Simulation summary

When MnHf(BO3)2 (R-3) is calculated with PBEsol+U+V (U and V by linear response), the maximum atomic moment m_max within PBEsol+U+V is 4.34 μ_B.